DFT results

Calculations on double perovskite La2MgRuO6 with r2SCAN meta-GGA yield a ρ of 6.71 g/cm³, a signed distance to the hull of all other phases (positive above) of -26 meV atom⁻¹ and a cohesive energy per atom of 6.17 eV atom⁻¹. Calculations on NaTl2ScF6 (#225) with r2SCAN meta-GGA yield a ρ of 6.22 g/cm³, a signed distance to the hull of all other phases (positive above) of -36 meV atom⁻¹ and a cohesive energy per atom of 4.57 eV atom⁻¹.